r2SCAN run on orthorhombic Cu1 In1 S3 Ti1 [Cmcm] finished: σ_abs/V for a small spherical nanoparticle in water at λ = 400–700 nm = 15 μm²/μm³, σ_abs/V for a small spherical nanoparticle in water at λ = 700–1350 nm = 3.9 μm²/μm³
r2SCAN run on tetragonal Ca1 Ge1 Pd3 [P4mm] finished: σ_abs/V for a small spherical nanoparticle in water at λ = 400–700 nm = 20 μm²/μm³, σ_abs/V for a small spherical nanoparticle in water at λ = 700–1350 nm = 5.0 μm²/μm³
r2SCAN run on tetragonal Al8 Fe4 Nd1 [I4/mmm] finished: σ_abs/V for a small spherical nanoparticle in water at λ = 400–700 nm = 14 μm²/μm³, σ_abs/V for a small spherical nanoparticle in water at λ = 700–1350 nm = 5.5 μm²/μm³
r2SCAN run on rhombohedral Cu1 Ga1 Ni1 Sr1 [R3m] finished: σ_abs/V for a small spherical nanoparticle in water at λ = 400–700 nm = 29 μm²/μm³, σ_abs/V for a small spherical nanoparticle in water at λ = 700–1350 nm = 5.9 μm²/μm³
r2SCAN run on Mg4IrPdIn2 [P-6m2] finished: σ_abs/V for a small spherical nanoparticle in water at λ = 400–700 nm = 22 μm²/μm³, σ_abs/V for a small spherical nanoparticle in water at λ = 700–1350 nm = 6.6 μm²/μm³
r2SCAN run on tetragonal Cu4 Mg1 Zr3 [I4/mmm] finished: σ_abs/V for a small spherical nanoparticle in water at λ = 400–700 nm = 18 μm²/μm³, σ_abs/V for a small spherical nanoparticle in water at λ = 700–1350 nm = 7.4 μm²/μm³
r2SCAN run on tetragonal Cu1 Hf1 In2 [P4/mmm] finished: σ_abs/V for a small spherical nanoparticle in water at λ = 400–700 nm = 13 μm²/μm³, σ_abs/V for a small spherical nanoparticle in water at λ = 700–1350 nm = 6.2 μm²/μm³
r2SCAN run on monoclinic Ca1 Mg5 Pd6 [P2/m] finished: σ_abs/V for a small spherical nanoparticle in water at λ = 400–700 nm = 31 μm²/μm³, σ_abs/V for a small spherical nanoparticle in water at λ = 700–1350 nm = 3.8 μm²/μm³